DFT results

- Cu2CaSnSSe3 in Cm: GGA-PBEsol volume of the unit cell 387.3 Å³, number of atoms in the cell 16, volume per atom 24.21 Å³
- Ti2Pd3 in No. 12: GGA-PBEsol volume of the conventional unit cell 149.1 Å³, number of formula units Z 2, volume per atom 14.91 Å³